First-principles data

Compound & Space group & System & Theory & Remark & Result \\
\hline
Ca2PdAuAs2 & P-6m2 & - & DFT (r2SCAN) & metallic, and in good metals electrons carry most of the heat & Pugh's ratio B/G 2.34; longitudinal elastic wave velocity (v_l) 4.11 km/s; transverse elastic wave velocity v_t 2.14 km/s; average sound velocity 2.40 km/s; Debye temperature 255 K; amorphous limit of the lattice thermal conductivity 0.60 W/m-K \\
RbZnI3 & C2/m & (001) surface, 17.5 Å film & EV93 & - & CBM depth below vacuum 2.00 eV \\